Q: What does r²SCAN give for TiAu4 (I4/m) (at 300 K) (remark: metallic, and in good metals electrons carry most of the heat; the lattice part leaves out scattering by electrons, so may be too high)?
A: The lattice thermal conductivity κL is 2.5 W m⁻¹ K⁻¹, the κL (isotopically pure) is 2.5 W m⁻¹ K⁻¹, the lattice thermal conductivity including grain-boundary scattering (100 nm grains) is 2.0 W m⁻¹ K⁻¹, the lattice contribution to the thermal diffusivity is 1.0 mm²/s, the CV is 2.37 MJ/(m³ K) and the mode-heat-capacity-weighted average anharmonic linewidth as a percentage of frequency is 2.2.

Task: estimate the r2SCAN+rVV10 result for monoclinic GaTeS3 (P21/c) (evaluated at temperature T = 300 K).
Answer: κL along a 0.67 W m⁻¹ K⁻¹, lattice thermal conductivity along the b axis 0.93 W m⁻¹ K⁻¹ and lattice thermal conductivity along the c axis 1.2 W m⁻¹ K⁻¹

Q: What does r2SCAN+rVV10 give for monoclinic vanadyl arsenate (P21/c) (evaluated at temperature T = 600 K)?
A: The κL along a is 4.8 W m⁻¹ K⁻¹, the lattice thermal conductivity along the b axis is 1.4 W m⁻¹ K⁻¹ and the lattice thermal conductivity along the c axis is 4.7 W m⁻¹ K⁻¹.